Calculated properties

We ran r²SCAN+U on rhombohedral Ca<sub>3</sub>NiO<sub>6</sub>Ti (R-3c, #167) and found that its lattice vibrational free energy at 50 K is 59 meV/atom, its lattice vibrational free energy at 100 K is 57 meV/atom, its lattice vibrational free energy at 200 K is 48 meV/atom, its lattice vibrational free energy at 298 K is 31 meV/atom, its lattice vibrational free energy at 600 K is -60 meV/atom and its lattice vibrational free energy at 1000 K is -237 meV/atom. When NbO(100) (Pm-3m) on TaN(10-10) (P-6m2) is calculated with r²SCAN+rVV10, the interface separation energy is 4.74 J m-2, the shortest interfacial contact distance is 2.27 Å and the Φ(NbO) − Φ(TaN) is -2.40 eV.